Computed values

r²SCAN predicts that SrPbCa2Zn2S6 in Amm2 has a cell volume (24 atoms) of 561.5 Å³.
r²SCAN+rVV10 predicts that Ba2(OH)4·3H2O in Pm has a volume of the conventional unit cell (19 atoms) of 187.9 Å³ and a volume per atom of 9.890 Å³.
r²SCAN+rVV10 predicts that C6H5IN2O2 in P-1 has a volume of the conventional unit cell (Z = 2) of 366.7 Å³ and a volume per atom of 11.46 Å³.
SevenNet-l3i5 (machine-learned potential) predicts that InO₃Sc in R32, No. 155 has a unit cell volume (hexagonal axes, 30 atoms) of 378.8 Å³ and a volume per atom of 12.63 Å³.